First-principles data

crystal; symmetry; theory; bulk modulus [GPa]
trigonal Al2NP; P3m1, trigonal; AM05; 116